Si5O(PO4)6 (R-3)
functional: DFT (r2SCAN)
specific heat capacity at room temperature: 0.716 J g⁻¹ K⁻¹